r2SCAN gives Pd2Pt6In [C2/m] a density of states at the Fermi energy including spin-orbit interaction of 1.07 per eV per atom.